First-principles data

Task: estimate the DFT-r2SCAN result for Ti5TaC6 in C2/m.
Answer: compression modulus 276 GPa